Computed values

- Si–N glass (42.9 at.% Si and 57.1 at.% N), point defect Brᵢ: HSE06 (remark: this method missed its lab check in oxides; a learned potential made the glass) std. dev. over sites, vertical level vs. VBM, +1 → 0 0.50 eV, std. dev. over sites, vertical level vs. VBM, 0 → -1 0.43 eV
- Na₃GaSiO₅ (Pna2₁): r2SCAN modulus of elasticity in shear 33 GPa, elastic modulus (E) 84 GPa
- CaInBr6 (Fm-3m): SCAN+rVV10 formation energy from the elements -1.27 eV/atom
- Nb₂WReS₈ (Amm2): SG4 (remark: doubtful: it includes the strain energy of another functional's geometry) formation energy from the elements -0.92 eV/atom
- MgO, (F_{O} + Hᵢ) complex: HSE06 μ_spin(q = +2) 0 μB, μ_spin(q = 0) 0 μB
- NbRuAl (Cmcm): AM05 density of states N(E) averaged over approximately EF ± 0.2 eV 0.473 states/eV per atom
- hauerite (MnS₂) (Pa3̄): r2SCAN mean Mn on-site force constant 75 N/m, mean S on-site force constant 141 N/m
- Mn₄AlSi₃ (R3), (112̄3) surface: r2SCAN surface energy σ 1.71 J/m²
- Ba₂Sr₃InAl₅ (P6̄m2): r2SCAN ε1 at 633 nm 1.6, ε2 at 633 nm 17
- NiGeO₃ (Pmma): r²SCAN+U O 2p orbital occupancy per atom 5.1, occupied O 2p band centre relative to the VBM -3.78 eV
- VWO₄ (P1̄): r²SCAN+U antiferromagnetic-to-paramagnetic transition temperature 114 K, MFA critical temperature Tc 179 K, ΘCW 58 K, spin-wave bandwidth 120 meV, maximum magnon velocity 8.8 km/s, slowest magnon speed 4.5 km/s
- AgScP₂Se₆ (P3̄1c), point defect I_{Se}, at the chemical potential limit most favorable to the defect: r²SCAN+rVV10 with HSE06 band edges (remark: further charges may be stable) defect formation energy of the +1 charge state for EF at the valence band edge 0.84 eV, defect formation energy of the 0 charge state for EF at the valence band edge 2.03 eV, defect formation energy of the -1 charge state for EF at the valence band edge 3.07 eV